Simulation summary

We ran r2SCAN on Au$_3$SbS$_3$ (R3c, no. 161) (at a temperature of 300 K) and found that its lattice contribution to the thermal conductivity is 1.0 W/(m K), its phonon thermal conductivity of the isotopically pure crystal is 1.0 W/(m K), its lattice thermal conductivity at a grain size of 100 nm is 0.81 W/(m K), its lattice thermal diffusivity (D$_{lat}$) is 0.62 mm²/s, its isochoric heat capacity Cv is 1.67 MJ/(m³ K) and its heat-capacity-weighted mean anharmonic linewidth relative to frequency (%) is 1.4. When F$\bar{4}$3m ZnSe(110) on a Pnma CaTiO$_3$(001) substrate is calculated with r2SCAN+rVV10 with HSE06 band edges, the VBO (ZnSe relative to CaTiO$_3$) is 2.69 eV and the CBO (ZnSe relative to CaTiO$_3$) is 1.10 eV. We ran LDA on LiCdSBr (P3m1) and found that its compression modulus is 41 GPa. When Ba$_3$NiO$_5$ (I4/mcm, no. 140) is calculated with r2SCAN+U, the mass density is 5.98 g/cm³. When CsRbFeBr$_4$ (P$\bar{1}$, no. 2) is calculated with HSE06, the calculated energy band gap is 3.57 eV. We ran r2SCAN on Y$_4$InC$_2$Bi (P$\bar{6}$m2, no. 187) and found that its ratio of absorption cross-section to particle volume for a small sphere suspended in water at wavelengths of 400 to 700 nm is 24 μm²/μm³ and its ratio of absorption cross-section to particle volume for a small sphere suspended in water at wavelengths of 700 to 1350 nm is 6.5 μm²/μm³. We ran PBEsol on a (11$\bar{2}$0)-oriented surface of HfPd$_4$Al$_3$ (R$\bar{3}$m, no. 166) (11.0 Å slab) and found that its surface energy per unit area is 1.45 J/m2. When KSrMg$_4$ (F$\bar{4}$3m, no. 216) is calculated with r2SCAN (remark: doubtful), the D(E) averaged from about 0.2 eV below to about 0.2 eV above E$_F$ is 0.720 states/eV per atom. When Y$_2$Se$_3$ (Pnma, no. 62) is calculated with r2SCAN+rVV10, the volume is 24.4 Å3/atom. When Ce$_2$Pt$_2$Cd (P4/mbm, no. 127) is calculated with r2SCAN, the E$_{form}$ is -1.03 eV atom⁻¹. We ran r2SCAN on ordered Al$_{0.5}$Ga$_{0.5}$TaO$_4$ (Cm, no. 8) and found that its calculated minimum vertical band gap is 4.983 eV. When Ba$_2$SrI$_6$ (P$\bar{6}$2m, no. 189) is calculated with r2SCAN+rVV10 shifted to the HSE06 gap, the refractive index in the long-wavelength limit is 2.07, the high-frequency dielectric constant is 4.29, the refractive index n (λ = 589 nm) is 2.14, the Δn(λ → ∞) is 0.034, the refractive-index anisotropy at 589 nm is 0.040 and the V$_d$ is 22. When Rb$_5$Np$_2$Cl$_{12}$ (P$\bar{1}$, no. 2) is calculated with r2SCAN+U, the mean net atomic charge of Rb from Bader analysis is 0.88 e, the mean net atomic charge of Np from Bader analysis is 2.29 e and the mean net atomic charge of Cl from Bader analysis is -0.75 e. When Cs$_2$NiMnS$_4$ (Fddd, no. 70) is calculated with r2SCAN+rVV10, the magnetic moment is 0.00 μB per atom. When ordered HgI$_{0.5}$Br$_{0.5}$ (I4mm, no. 107) is calculated with r2SCAN+rVV10, the m$_h$* (ab plane) is 0.67 m₀ and the hole eff. mass (c direction) is 2.1 m₀. We ran r2SCAN on ScZn$_{17}$Al (R3m, no. 160) and found that its principal component of the electric field gradient at the scandium site is 0.97 ×10²¹ V/m², its η$_Q$(Sc) is 0.00, its Sc NQCC (absolute value) is 5.14 MHz, its position of the highest-frequency peak in the scandium NQR spectrum is 1.10 MHz, its principal component of the electric field gradient at the aluminum site is 0.38 ×10²¹ V/m² and its η$_Q$(Al) is 0.00. When Pt3Ni4 (R-3m) is calculated with PBEsol, the magnetic moment is 0.43 μB per atom. We ran r2SCAN on a randomly mixed alloy of Ba$_4$Nb$_{0.5}$Ta$_{1.5}$O$_9$ (P6$_3$/m, no. 176) and found that its volume is 17.7 Å3/atom. We ran r2SCAN+rVV10 on Sc$_4$GeTe$_4$ (C2/m, no. 12) and found that its E$_{form}$ is -1.34 eV atom⁻¹. When lead substituting for gold (PbAu) in NbAu$_2$ (P6/mmm, no. 191) (1 of 18 replaced) is calculated with HSE06, the D(E) averaged from about 0.4 eV below to about 0.4 eV above E$_F$ is 0.421 states/eV per atom. When BaSr$_2$Ag (Pnma, no. 62) is calculated with r2SCAN, the Sr NQCC (absolute value) is 17.7 MHz, the position of the highest-frequency peak in the strontium NQR spectrum is 2.79 MHz, the principal component of the electric field gradient at the silver site is 5.80 ×10²¹ V/m² and the η$_Q$(Ag) is 0.52. When ordered ZnGa$_{1.5}$In$_{0.5}$O$_4$ (R$\bar{3}$m, no. 166) is calculated with r2SCAN, the volume is 10.9 Å3/atom. We ran r2SCAN+D3(BJ)-ATM on Ba$_2$Ir$_3$O$_8$ (C2/m, no. 12) and found that its D(E) averaged from about 0.4 eV below to about 0.4 eV above E$_F$ is 0.436 states/eV per atom. We ran r2SCAN on Ti$_2$Pd$_3$Cu$_4$ (C2/m, no. 12) and found that its ratio of absorption cross-section to particle volume for a small sphere suspended in water at wavelengths of 400 to 700 nm is 9.7 μm²/μm³ and its ratio of absorption cross-section to particle volume for a small sphere suspended in water at wavelengths of 700 to 1350 nm is 3.8 μm²/μm³.